Y2HfN3 [P-3m1], (10-12) surface / r2SCAN (remark: on (10−12), N next to Y, H to N) / E$_{ads}$(dissociated NH$_3$, adjacent fragments, r2SCAN) -1.00 eV